Simulation summary

Formula; Functional; Concentration derivative of the stacking fault energy [mJ/m² per at.%]; Stacking fault energy (SFE) of the pure host [mJ/m²]; Change in crystal volume due to one solute atom [Å³]
thallium in copper; DFT-r2SCAN; -4.928; 51.074; 12.221